Calculated properties

Q: What does r²SCAN with HSE06 band edges give for Si replacing Ga in Ca6GaN5 (space group P6_3/mcm, #193)?
A: The transition level above valence band (+1/0) is 1.60 eV and the transition level below conduction band (+1/0) is 0.03 eV.

Task: estimate the DD-RSH-CAM result for O vacancy in Mg2GeO4 (space group Fd-3m) (remark: further charges may be stable).
Answer: transition level above valence band (+2/+1) 3.68 eV, transition level below conduction band (+2/+1) 3.53 eV, transition level above valence band (+1/0) 4.03 eV and transition level below conduction band (+1/0) 3.18 eV

Q: What does r²SCAN with HSE06 band edges give for N replacing O in BaDy2PdO5 (space group P4/mbm, #127) (site 8k at 0.36 0.86 0.26) (remark: 4f levels left out)?
A: The transition level above valence band (0/-1) is 1.79 eV and the transition level below conduction band (0/-1) is 2.09 eV.

Q: What does HSE06 give for F replacing Se in Cd2ZnTe2Se (space group Cmc2_1, #36)?
A: The transition level above valence band (+1/-1) is 1.44 eV and the transition level below conduction band (+1/-1) is 0.31 eV.

Q: What does HSE06 give for Cu vacancy in Cu2SiTe3 (space group Cc) (site 4a at 0.01 0.25 0.5)?
A: The transition level above valence band (0/-1) is 0.03 eV and the transition level below conduction band (0/-1) is 0.84 eV.

Task: estimate the HSE06 result for a Mo-site vacancy neighboring W replacing Mo in 2H-molybdenum disulfide (space group P6_3/mmc, #194) (remark: W_Mo–v_Mo(-3) may not be converged).
Answer: transition level above valence band (-2/-3) 1.29 eV and transition level below conduction band (-2/-3) 0.14 eV

Task: estimate the HSE06 result for H in an interstitial position in SrAu2O4 (space group I4_1/a, #88).
Answer: transition level above valence band (+1/-1) 2.42 eV and transition level below conduction band (+1/-1) 0.83 eV

Q: What does HSE06 give for Sm replacing Y in Y2ScInS6 (space group R3, #146) (site 3a at 0 0 0.5) (remark: 4f levels left out)?
A: The transition level above valence band (+2/0) is 0.42 eV and the transition level below conduction band (+2/0) is 2.23 eV.

Task: estimate the r²SCAN with HSE06 band edges result for a native O interstitial in Pr5Si2O8(SeO3)3F (space group P-1, #2) (remark: further charges may be stable; 4f levels left out).
Answer: transition level above valence band (0/-2) 3.05 eV and transition level below conduction band (0/-2) 2.53 eV

Q: What does r²SCAN with HSE06 band edges give for an Ir antisite on the vanadium site in IrV3O9 (space group C2/c, #15) (site 4e at 0 0.47 0.25) (remark: further charges may be stable)?
A: The transition level above valence band (0/-1) is 1.18 eV, the transition level below conduction band (0/-1) is 0.49 eV, the transition level above valence band (-1/-2) is 1.62 eV and the transition level below conduction band (-1/-2) is 0.05 eV.

Task: estimate the r2SCAN result for Sn replacing Ga neighboring Fe replacing Ga in monoclinic gallium oxide.
Answer: transition level above valence band (+1/0) 2.79 eV

Q: What does DD-RSH-CAM give for Ti replacing Al in wurtzite aluminum nitride?
A: The transition level above valence band (+1/0) is 3.63 eV and the transition level above valence band (0/-1) is 5.71 eV.